First-principles data

[HSE06 hybrid DFT] Al2CdBr8 (space group #7): theoretical minimum direct band gap = 4.41 eV